{"formula": "film of orthorhombic calcium manganite (010) on rhombohedral zinc hexafluorostannate (01-12)", "xc": "r2SCAN+rVV10", "W_sep [J m⁻²]": 0.87, "shortest nearest-neighbor distance across the interface [Å]": 1.87, "interfacial dipole [eV]": -1.74}
{"formula": "film of rhombohedral MgAl2Se4(0001) on cubic zinc selenide (111)A", "xc": "r2SCAN+rVV10", "W_sep [J m⁻²]": 0.342, "shortest nearest-neighbor distance across the interface [Å]": 2.99, "interfacial dipole [eV]": -0.688}
{"formula": "vanadium(110) on rhombohedral perovskite-type lanthanum aluminate (10−14)", "xc": "r2SCAN+rVV10", "remark": "this method failed a lab check: a work of adhesion's change between two substrates", "W_sep [J m⁻²]": 2.38, "effective work of adhesion min(W_sep, 2γ_metal) [J m⁻²]": 2.38, "wetting angle [°]": 101}
{"formula": "R-3m RbErO2(10-14) on R3m GeTe(11-20), fit 2", "xc": "r2SCAN+rVV10", "W_sep [J m⁻²]": 0.690, "shortest nearest-neighbor distance across the interface [Å]": 1.78, "interfacial dipole [eV]": -2.39}
{"formula": "film of tetragonal InGaP2(100) [zincblende (110)] on hexagonal CaIn2P2(10-10)", "xc": "r2SCAN+rVV10", "W_sep [J m⁻²]": 0.82, "shortest nearest-neighbor distance across the interface [Å]": 2.53, "interfacial dipole [eV]": 0.81}
{"formula": "film of orthorhombic V3B4(001) on rock-salt magnesium oxide (100), lattice match 2", "xc": "r2SCAN+rVV10", "remark": "this method failed a lab check: work of separation", "W_sep [J m⁻²]": 0.869}
{"formula": "Pm-3m SrZrO3(110) on F-43m TiNiSn(110)", "xc": "r2SCAN+rVV10", "W_sep [J m⁻²]": 2.45, "shortest nearest-neighbor distance across the interface [Å]": 1.83, "interfacial dipole [eV]": -1.26}
{"formula": "F-43m GaN(100) on Pnma BiF3(010)", "xc": "r2SCAN+rVV10", "W_sep [J m⁻²]": 2.83, "shortest nearest-neighbor distance across the interface [Å]": 1.87, "interfacial dipole [eV]": 1.17}
{"formula": "Pm-3m BaNbO3(100) on Cmcm NbB(010)", "xc": "r2SCAN+rVV10", "W_sep [J m⁻²]": 2.94, "shortest nearest-neighbor distance across the interface [Å]": 2.09, "Φ(BaNbO3) − Φ(NbB) [eV]": -1.72}
{"formula": "bilayer TaNi2Te2", "xc": "r2SCAN+rVV10", "remark": "this method failed a lab check: work of separation", "work of separation W_sep [J m⁻²]": 0.363}
{"formula": "film of cubic neodymium monoselenide (100) on cubic gallium arsenide (100)", "xc": "r2SCAN+rVV10", "remark": "this method failed a lab check: work of separation", "W_sep [J m⁻²]": 1.15}
{"formula": "film of 6H silicon carbide (0001)B on tetragonal hafnium oxide (101)", "xc": "r2SCAN+rVV10", "W_sep [J m⁻²]": 2.25, "shortest nearest-neighbor distance across the interface [Å]": 1.47, "interfacial dipole [eV]": 0.93}